Y8Ge3Te4Se (R-3m) by r2SCAN+rVV10 → Y 4d contribution to N(E_F) in states per eV per Y atom 0.43, Ge 4s contribution to N(E_F) in states per eV per Ge atom 0.002, Ge 4p contribution to N(E_F) in states per eV per Ge atom 0.081, Te 5s contribution to N(E_F) in states per eV per Te atom 0.002, Te 5p contribution to N(E_F) in states per eV per Te atom 0.060, Se 4p contribution to N(E_F) in states per eV per Se atom 0.037
Ba3MgPt2O9 (P-3m1) by DFT (r2SCAN) → mean atoms-in-molecules (AIM) charge on Ba 1.59 e, mean atoms-in-molecules (AIM) charge on Mg 1.78 e, mean atoms-in-molecules (AIM) charge on Pt 1.79 e, mean atoms-in-molecules (AIM) charge on O -1.13 e
CrReO4 (C2/m) by r2SCAN+U → elastic stiffness constant C46 34.7 GPa
YCo(CN)6 (P63/mmc) by DFT (r2SCAN) → electron polaron coupling constant α 2.65, polaron binding energy for electrons 118 meV, electron polaron effective mass 2.4 m_0, mean longitudinal optical phonon energy 43 meV
Ni2Cu8Au (C2/m), neutral vacancy on the Ni sublattice (V(Ni)), μ_Ni at the Ni-rich limit by DFT (r2SCAN) → energy of formation with atoms fixed at their unrelaxed positions 1.15 eV, ΔM_tot 0.0 μ_B
K2SeI2Br4 (I4/m) by r2SCAN+rVV10 → nearest-neighbour Se–Br distance 2.59 Å, nearest-neighbour Se–I distance 2.81 Å, nearest-neighbour K–Br distance 3.45 Å
naumannite (Ag2Se) by r2SCAN with spin–orbit coupling (remark: The undoped crystal's own electrons and holes change the coefficient by 10 μV/K or more up to 10²⁰ per cm³ at 300 K, up to 10²⁰ at 600 K and up to 10²¹ at 900 K, and the second set's often at heavier doping and lower temperature too. Those values, of which some even have their sign reversed, hang on the overlap, and on giving electrons and holes the same relaxation time. r2SCAN can close a real gap. HSE06 gives these bands no gap) → intrinsic electrical conductivity in the c direction divided by the relaxation time at room temperature 3.5 ×10¹⁸ per Ω m s, intrinsic electrical conductivity in the c direction divided by the relaxation time at 600 K 5.9 ×10¹⁸ per Ω m s, intrinsic electrical conductivity in the c direction divided by the relaxation time at 900 K 8.7 ×10¹⁸ per Ω m s
Mg2IrGa (P63/mmc) by DFT (r2SCAN) → Ir 5d contribution to N(E_F) in states per eV per Ir atom 0.52, Ga 4s contribution to N(E_F) in states per eV per Ga atom 0.071, Ga 4p contribution to N(E_F) in states per eV per Ga atom 0.81